Compound	Space group	Functional	Result	lab value
monoclinic CsMoBr3	C2/c	r²SCAN+U	crystallographic density Dx 4.31 g/cm^3; energy above the convex hull of competing phases 101 meV/atom	-
MgZnHf2N4	Pm	DFT-r2SCAN	crystallographic density Dx 8.53 g/cm^3; energy above the convex hull of competing phases 52 meV/atom; atomisation energy per atom 5.76 eV atom⁻¹	-
orthorhombic Ba2EuO3	Cmcm	r²SCAN+rVV10	crystallographic density Dx 7.06 g/cm^3; energy above the convex hull of competing phases 52 meV/atom; atomisation energy per atom 5.44 eV atom⁻¹; density of states at the Fermi energy 0.27 per eV per atom	-
Ba2CoPtO6	P-3m1	DFT-r2SCAN	crystallographic density Dx 7.36 g/cm^3; energy above the convex hull of competing phases 26 meV/atom; atomisation energy per atom 5.02 eV atom⁻¹; density of states at the Fermi energy 0.37 per eV per atom	-
cubic Li2ZnGe	F-43m	DFT-r2SCAN	crystallographic density Dx 4.45 g/cm^3; energy above the convex hull of competing phases 25 meV/atom; atomisation energy per atom 2.49 eV atom⁻¹	Li2ZnGe (low-temperature β, Li2ZnSi type, P-3m1): density 3.77 g/cm³ (X-ray density, X-ray diffraction)
Na2LiCuS2	P-42m	r²SCAN+rVV10	crystallographic density Dx 2.77 g/cm^3; energy above the convex hull of competing phases 137 meV/atom; atomisation energy per atom 3.33 eV atom⁻¹	-
trigonal BaGaSnH	P3m1	DFT-PBE	crystallographic density Dx 5.50 g/cm^3; energy above the convex hull of competing phases -8 meV/atom; atomisation energy per atom 3.00 eV atom⁻¹	-
hexagonal AuInO2	P63/mmc	DFT-r2SCAN	crystallographic density Dx 9.68 g/cm^3; energy above the convex hull of competing phases 26 meV/atom; atomisation energy per atom 4.05 eV atom⁻¹	-
trigonal Zr4Al2CN	P-3m1	DFT-PBEsol	crystallographic density Dx 5.585 g/cm^3; average nearest-neighbour interatomic distance 2.443 angstrom; a-axis lattice constant 3.262 angstrom; c-axis length 14.35 angstrom; mean bond length between the Zr site and its 3 nearest neighbours 2.261 angstrom	-
CsCdAuO2	Cmme	r²SCAN+rVV10	crystallographic density Dx 7.61 g/cm^3; energy above the convex hull of competing phases 93 meV/atom; atomisation energy per atom 3.33 eV atom⁻¹	-
tetragonal GaSn2Br4Cl	I4/mcm	DFT-r2SCAN	crystallographic density Dx 4.64 g/cm^3; atomisation energy per atom 2.80 eV atom⁻¹	-
tetragonal Zn7O6Cl2	P-4m2	r²SCAN+rVV10	crystallographic density Dx 5.04 g/cm^3; energy above the convex hull of competing phases 33 meV/atom; atomisation energy per atom 3.68 eV atom⁻¹	-
hexagonal BaYS2	P63/mmc	DFT-r2SCAN	crystallographic density Dx 4.65 g/cm^3; energy above the convex hull of competing phases 33 meV/atom; atomisation energy per atom 5.33 eV atom⁻¹; density of states at the Fermi energy 0.43 per eV per atom	-
rhombohedral Gd2ZrPt2	R-3	DFT-r2SCAN	crystallographic density Dx 11.30 g/cm^3; energy above the convex hull of competing phases 45 meV/atom; atomisation energy per atom 6.03 eV atom⁻¹; density of states at the Fermi energy 0.89 per eV per atom	-
orthorhombic potassium ferrate(V) (K3FeO4)	P212121	r²SCAN+U	crystallographic density Dx 2.92 g/cm^3; energy above the convex hull of competing phases 2 meV/atom	-
trigonal Hf2N2S	P-3m1	DFT-r2SCAN	crystallographic density Dx 9.73 g/cm^3; energy above the convex hull of competing phases 15 meV/atom; atomisation energy per atom 7.03 eV atom⁻¹	-
PdGe2	Pnnm	DFT-PBEsol	crystallographic density Dx 8.07 g/cm^3; density of states at the Fermi energy 0.35 per eV per atom	-
tetragonal TaVGe	P4/nmm	DFT-r2SCAN	crystallographic density Dx 11.12 g/cm^3; atomisation energy per atom 5.93 eV atom⁻¹; density of states at the Fermi energy 0.52 per eV per atom	-
PdGa	P213	DFT-PBE	crystallographic density Dx 9.58 g/cm^3; energy above the convex hull of competing phases -77 meV/atom; atomisation energy per atom 3.82 eV atom⁻¹; density of states at the Fermi energy 0.28 per eV per atom	-
LaScAl2	P4/mmm	DFT-r2SCAN	crystallographic density Dx 4.24 g/cm^3; energy above the convex hull of competing phases 51 meV/atom; atomisation energy per atom 4.21 eV atom⁻¹; density of states at the Fermi energy 0.49 per eV per atom	-
monoclinic silver(I) phosphate (Ag3PO4)	C2	DFT-r2SCAN	crystallographic density Dx 6.25 g/cm^3; atomisation energy per atom 4.13 eV atom⁻¹	Ag3PO4 (P-43n): density 6.37 g/cm³
NaLaNiWO6	P21/m	r²SCAN+U	crystallographic density Dx 6.97 g/cm^3; energy above the convex hull of competing phases 0 meV/atom	-
trigonal Cs2LiInF6	P-3m1	DFT-r2SCAN	crystallographic density Dx 4.53 g/cm^3; energy above the convex hull of competing phases 36 meV/atom; atomisation energy per atom 4.05 eV atom⁻¹	-
cubic cesium orthoarsenate (Cs3AsO4)	I-43m	DFT-r2SCAN	crystallographic density Dx 4.55 g/cm^3; atomisation energy per atom 3.77 eV atom⁻¹	-